With LDA, we obtain for Sn2Cu3Ni3 (space group Pmm2, no. 25) a cell volume V (Z = 1) of 101.4 Å³.
With GGA-PBE, we obtain for D019 lanthanum trialuminide a cell volume V of 179.1 Å³ and a number of formula units Z of 2.
Calculations on Tl2HgUBr6 (space group P1) with r2SCAN+U yield a cell volume V of 417.0 Å³ and a number of formula units Z of 1.
With MS1, we obtain for AgPdSrBa (space group Amm2, no. 38) a cell volume V (8 atoms) of 254.2 Å³.
With PET-OMat-S (machine-learned potential), we obtain for WV2RuO10 (space group Pmn2_1, no. 31) a cell volume V (28 atoms) of 468.1 Å³ and a volume per atom of 16.72 Å³.
With r²SCAN, we obtain for Co2CaSi3 (space group I4/mmm, no. 139) a cell volume V of 359.5 Å³, a number of formula units Z of 4 and a volume per atom of 14.98 Å³.
With HSE, we obtain for Cs3SeO4H (space group P-43m) a cell volume V of 232.6 Å³, a number of formula units Z of 1 and a volume per atom of 25.85 Å³.
With HISS, we obtain for LaNi3Cu2 (space group P6/mmm) a cell volume V (Z = 1) of 87.55 Å³ and a volume per atom of 14.59 Å³.
With GGA-PBEsol, we obtain for MnNi2Sb (space group Pm-3m, no. 221) a cell volume V of 220.9 Å³ and a number of formula units Z of 4.
Calculations on PtErSi (space group P-62m, no. 189) with GGA-PBE yield a cell volume V of 162.4 Å³ and a number of formula units Z of 3.
Calculations on Cd2ZnMgO4 (space group Cmc2_1, no. 36) with r²SCAN yield a cell volume V of 447.0 Å³ and a number of formula units Z of 4.
With GGA-PBEsol, we obtain for SnZn2Fe3 (space group P-3m1, no. 164) a cell volume V of 78.41 Å³ and a number of atoms in the cell of 6.
With r²SCAN, we obtain for AlGaLa (space group Amm2, no. 38) a cell volume V (6 atoms) of 148.2 Å³ and a volume per atom of 24.70 Å³.
With r2SCAN+rVV10, we obtain for PtLiCsCl6 (space group P312, no. 149) a cell volume V of 265.9 Å³ and a number of formula units Z of 1.
Calculations on Pt8NbTa3 (space group Immm, no. 71) with PET-OMat-S (machine-learned potential) yield a cell volume V of 395.3 Å³ and a number of formula units Z of 2.
With r²SCAN, we obtain for RhV7S14 (space group P-3) a cell volume V of 380.6 Å³, a number of atoms in the cell of 22 and a volume per atom of 17.30 Å³.
With HSE, we obtain for Bi2Sb4O8S (space group P-1, no. 2) a cell volume V of 325.5 Å³ and a number of formula units Z of 1.
With PET-OMat-S+D3(BJ) (machine-learned potential), we obtain for PtSeSO8 (space group Cm) a cell volume V of 309.8 Å³ and a number of atoms in the cell of 22.
With rVV10, we obtain for SnCdO2 (space group Imma, no. 74) a cell volume V of 286.9 Å³ and a number of formula units Z of 4.
Calculations on In6Ag2Ga (space group P-3m1) with r²SCAN yield a cell volume V (Z = 1) of 216.5 Å³ and a volume per atom of 24.05 Å³.
With PBEsol+U, we obtain for TiBaTe3 (space group P3m1, no. 156) a cell volume V of 163.9 Å³, a number of formula units Z of 1 and a volume per atom of 32.78 Å³.
Calculations on Ba3PtO (space group Pm-3m) with r2SCAN+rVV10 yield a cell volume V of 144.9 Å³ and a number of formula units Z of 1.
With GGA-PBEsol, we obtain for CrTaO4 (chromium tantalate) (space group Pmn2_1, no. 31) a cell volume V of 141.5 Å³ and a number of formula units Z of 2.
Calculations on tetragonal dichromium boride with r²SCAN yield a cell volume V (Z = 4) of 110.8 Å³.